Calculated properties

Crystal	Symmetry	Theory	Result
antiperovskite Ca3SnO	Pm-3m	DFT-LDA	unit cell volume (Z = 1) 106.0 Å³
Ba8Bi6O21	No. 2	r2SCAN meta-GGA	unit cell volume (70 atoms) 1180 Å³
Ag2GaLa3NiSn2	No. 38	DFT (PBEsol)	unit cell volume 415.5 Å³; number of formula units Z 2
Cs2I5Li3	No. 12	r2SCAN+rVV10	unit cell volume 757.0 Å³; number of formula units Z 2
CrPTe3	No. 12	DFT-LDA	unit cell volume 518.1 Å³; number of formula units Z 4
lithium hexafluoroarsenate(V) (LiAsF6)	No. 148	HSE06 hybrid DFT	unit cell volume (hexagonal axes) 301.7 Å³; number of atoms in the cell 24
Br6Rb2U	No. 14	r2SCAN+U	unit cell volume 699.7 Å³; number of formula units Z 2
CuTiZn	No. 99	DFT (PBEsol)	unit cell volume (Z = 2) 82.05 Å³
AlNb5Ta2	No. 139	r2SCAN meta-GGA	unit cell volume (Z = 2) 285.4 Å³
BaGeIr	No. 129	HSE06 hybrid DFT	unit cell volume 175.9 Å³; number of atoms in the cell 6; volume per atom 29.32 Å³
Hf2O8SiSn	No. 119	MACE-MPA-0 (machine-learned potential)	unit cell volume (24 atoms) 294.6 Å³
KNaBeGeF6	R3	DFT (PBEsol)	unit cell volume (hexagonal axes, Z = 3) 482.9 Å³
Ag2Bi2ZrO4Se2	I4/mmm	MACE-MPA-0 (machine-learned potential)	unit cell volume (22 atoms) 370.6 Å³
Ge5SSe3Te	R3m	HSE06 hybrid DFT	unit cell volume (hexagonal axes) 707.9 Å³; number of formula units Z 3
Ca2CrMoO8	No. 119	PET-OMAD-S (machine-learned potential)	unit cell volume 339.0 Å³; number of atoms in the cell 24; volume per atom 14.13 Å³
CaIn2P2	P-6m2	HSE06+D3	unit cell volume 119.2 Å³; number of formula units Z 1